According to TPSS, PbWO3 [Pm-3m] has a density of states within about 0.2 eV of the Fermi level of 0.408 states/eV per atom.